Computed values

Task: estimate the HSE result for IrSbS in Pca21.
Answer: calculated band gap 1.82 eV